Computed values

When Ca8BiSb5 (I-4) is calculated with r2SCAN+rVV10, the first-neighbor distance r(Ca–Sb) is 3.16 angstrom and the first-neighbor distance r(Ca–Bi) is 3.22 angstrom. We ran DFT-r2SCAN on SrCu₂Ge₂ (I4/mmm, No. 139) and found that its first-neighbor distance r(Cu–Ge) is 2.47 angstrom and its first-neighbor distance r(Sr–Ge) is 3.27 angstrom.